[DFT (r2SCAN)] Sr5CaAg2 in Immm: mean Sr Bader volume = 31.4 Å3, mean Ca Bader volume = 76.7 Å3, mean Ag Bader volume = 56.1 Å3
[r²SCAN+U] Ba2O6TaW in Fm-3m: rms atomic displacement of barium per Cartesian direction at 0 K = 0.035 Å, rms atomic displacement of tantalum per Cartesian direction at 0 K = 0.025 Å, rms atomic displacement of tungsten per Cartesian direction at 0 K = 0.025 Å, rms atomic displacement of oxygen per Cartesian direction at 0 K = 0.057 Å
[DFT (r2SCAN)] Cu3F8K in C2/m: electric field gradient Vzz at K = 2.13 ×10²¹ V/m², potassium electric field gradient (EFG) asymmetry parameter = 0.78, K quadrupolar coupling magnitude = 3.10 MHz, highest pure quadrupole resonance frequency of potassium = 1.70 MHz
[r²SCAN+rVV10] Bi2Er6Mn in P-62m (remark: 4f moments left out): log-log slope of magnetic moment versus volume = 0.72, inverse volume compressibility = 60.0 GPa
[DFT (LDA)] BIn2P3(100) surface in I-4m2, 7.5 Å thin film: work function Φ = 4.77 eV
[r²SCAN+rVV10] Cu2S2Te in C2/m: heat of formation = 0.00 eV/atom
[DFT (r2SCAN)] VIrAl2 in P4/mmm: V-site μ_spin magnitude (incl. SOC) = 1.92 μ_B
[DFT (r2SCAN)] AgAl2Cu2Zn2 in C2/m: unscreened Drude plasma frequency ħω_p = 7.55 eV, smallest principal value of unscreened ħω_p = 6.49 eV, lowest plasmon energy = 14.47 eV, negative of the ratio of the real to the imaginary part of the permittivity at 633 nm = 1.0, opaque-surface solar absorptance α_sol = 23 %, light transmittance τv of a 10 nm layer = 20 %
[DFT (r2SCAN)] MgCoRuGe in F-43m: lightness (L*) = 78, a* value = 1, CIELAB b* = 4, CIELAB chroma C* = 4
[DFT (r2SCAN)] AgGa2Al3 in C2/m: 11 component of the elastic stiffness tensor in Voigt notation = 84.8 GPa, 12 component of the elastic stiffness tensor in Voigt notation = 59.3 GPa, 13 component of the elastic stiffness tensor in Voigt notation = 90.9 GPa, 22 component of the elastic stiffness tensor in Voigt notation = 88.1 GPa, 23 component of the elastic stiffness tensor in Voigt notation = 91.9 GPa, 33 component of the elastic stiffness tensor in Voigt notation = 94.9 GPa
[DFT (r2SCAN)] Sc5Pd2Bi in I4/mcm: electric field gradient Vzz at Pd = 7.73 ×10²¹ V/m², palladium electric field gradient (EFG) asymmetry parameter = 0.32, Pd quadrupolar coupling magnitude = 123 MHz, highest pure quadrupole resonance frequency of palladium = 36.3 MHz, electric field gradient Vzz at Bi = 4.51 ×10²¹ V/m², bismuth electric field gradient (EFG) asymmetry parameter = 0.00
[r²SCAN+rVV10] Si2NCl5 in P21/c, (011) surface, ending in Cl over Cl, Cl, Cl and Si2Cl: surface energy = 0.08 J/m2
[hybrid DFT (HSE06)] CoCsRhSe3 in P21/m: theoretical Eg^dir = 1.96 eV
[r²SCAN+rVV10] Br6Cs2Pa in Fm-3m: magnetization M = 0.11 μ_B/atom
[r²SCAN+U shifted to the HSE06 gap] FeLi4Ni3O16P4 in Pm: n(0) = 1.73, electronic contribution to the dielectric constant = 2.98, refractive index n (λ = 589 nm) = 1.75, double refraction at long wavelengths = 0.020, birefringence at a wavelength of 589 nm = 0.020, Abbe number = 52
[r²SCAN+rVV10] amorphous Ge30S40Se30 (remark: a learned potential made the glass; this method failed its lab check; its conductivities tend to be low): Allen–Feldman thermal conductivity κAF at room temperature = 0.165 W/m-K, thermal diffusivity α at room temperature = 0.129 mm²/s
[hybrid DFT (HSE06)] AlIn5N4P2 in P3m1, uniaxial [11-20] strain of +2%: theoretical energy gap = 0.00 eV
[DFT (r2SCAN)] CaIr4Mg in F-43m: N_3d(EF) of Ca in states/(eV·Ca atom) = 0.077, N_5d(EF) of Ir in states/(eV·Ir atom) = 0.74
[SevenNet-0 (machine-learned potential)] KS8 in I-4m2 (remark: doubtful: it relaxed to a cell whose proportions differ from the given one's by over 8%; without LO-TO splitting): highest-frequency Γ mode without LO–TO splitting = 624 1/cm
[DFT (r2SCAN)] Al2CrGaS6 in C2/c, calculated at 600 K: lattice thermal conductivity along the a axis = 2.0 W/m-K, κ_lat (b axis) = 2.2 W/m-K, lattice part of the thermal conductivity along c = 2.9 W/m-K
[DFT (r2SCAN)] O12Pb4TiZr3 in Pm: main Raman peak position = 146 1/cm, percentage share of the strongest Raman line in the spectrum's area = 16, scattering efficiency of the strongest Raman line = 300 ×10⁻⁹ per cm per sr, Raman efficiency summed over all modes = 1900 ×10⁻⁹ per cm per sr, orientationally averaged clamped-ion permittivity = 5.64
[r²SCAN+rVV10] Pt(111) on Li3PO4(110) (lithiophosphate structure) (remark: this method failed a lab check: a work of adhesion's change between two substrates): separation work = 0.660 J/m2, adhesion work (no more than twice the surface energy of the metal) = 0.662 J/m2, contact angle (CA) = 133 degrees
[DD-RSH-CAM] cubic O3SrTi in Pm-3m, Ta at the Sr position (Ta_Sr) (remark: The perfect crystal gains by a distortion that a defect or a carrier set off in another calculation, so it is probably unstable at 0 K, and these numbers are for the undistorted form): zero-phonon line energy E_ZPL for capture of a hole by the defect with charge +2 = 3.64 eV, lattice reorganization energy λ (h⁺ capture, initial q = +2) = 1.19 eV, PL band maximum ħω_max for radiative capture of a VBM hole in charge state +2 = 2.44 eV
[DFT (r2SCAN)] CuNi4Y in P-6m2: unscreened Drude plasma frequency ħω_p = 3.80 eV, smallest principal value of unscreened ħω_p = 3.60 eV, lowest plasmon energy = 11.72 eV, negative of the ratio of the real to the imaginary part of the permittivity at 633 nm = 0.37, opaque-surface solar absorptance α_sol = 35 %, light transmittance τv of a 10 nm layer = 23 %